Computed values

Boltzmann equation in PET-OMat, on a structure that the potential relaxed and DFT didn't, with W's mass set to 96 gives MnWO4 (P2/c) (temperature: 300, mass of: W, mass: 96.0) a direction-averaged lattice thermal conductivity κ_lat at 300 K from the phonon BTE with a machine learning potential and one element's atomic mass altered of 5.73 W/mK, a lattice thermal conductivity along the most conductive direction at 300 K from the Boltzmann transport equation (machine-learned potential, atomic mass of one element changed) of 7.89 W/mK, a Boltzmann-transport lattice thermal conductivity κ_l along the poorest-conducting direction at 300 K from a machine-learned force field after mass substitution on one element of 4.29 W/mK, a lattice thermal conductivity anisotropy ratio κ_max/κ_min at 300 K (BTE, machine-learned potential, one element's mass changed) of 1.84, a directionally averaged lattice thermal conductivity of the isotopically pure crystal at 300 K from the Boltzmann transport equation using a machine-learned interatomic potential, with a modified mass for one element of 5.74 W/mK and an average fractional linewidth Γ/ω at T = 300 K from the ML-potential phonon BTE with a fictitious mass for one atomic species of 1.84 %.
Boltzmann equation in PET-MAD, on a structure that the potential relaxed and DFT didn't, with Au's mass set to 28 predicts that rhombohedral Au6HgSi22P6 (No. 148) (temperature: 300, mass of: Au, mass: 28.0) has a direction-averaged lattice thermal conductivity κ_lat at 300 K from the phonon BTE with a machine learning potential and one element's atomic mass altered of 15.25 W/mK, a lattice thermal conductivity along the most conductive direction at 300 K from the Boltzmann transport equation (machine-learned potential, atomic mass of one element changed) of 18.52 W/mK, a Boltzmann-transport lattice thermal conductivity κ_l along the poorest-conducting direction at 300 K from a machine-learned force field after mass substitution on one element of 13.62 W/mK, a lattice thermal conductivity anisotropy ratio κ_max/κ_min at 300 K (BTE, machine-learned potential, one element's mass changed) of 1.36, a directionally averaged lattice thermal conductivity of the isotopically pure crystal at 300 K from the Boltzmann transport equation using a machine-learned interatomic potential, with a modified mass for one element of 15.46 W/mK and an average fractional linewidth Γ/ω at T = 300 K from the ML-potential phonon BTE with a fictitious mass for one atomic species of 0.70 %.